- W8Nb (I4/mmm), dilute-limit Cu incorporation: r²SCAN heat of solution of Cu 1.84 eV, heat of solution of Cu at saturation 1.84 eV, change of volume by one atom of Cu -4.8 Å³, excess of the heat at saturation over that from the element 0.00 eV
- ditantalum nitride (P-3m1), dilute-limit Cu incorporation: r²SCAN heat of solution of Cu 1.38 eV, heat of solution of Cu at saturation 1.66 eV, change of volume by one atom of Cu -1.6 Å³, excess of the heat at saturation over that from the element 0.27 eV